DFT results

Within r²SCAN+U, Cu4VPCl6 (F-43m) is found to have a formation energy of -0.7 eV per atom.
SrMgBe2H8 (P-3) was studied in r²SCAN+rVV10, where its formation energy equals -0.4 eV per atom.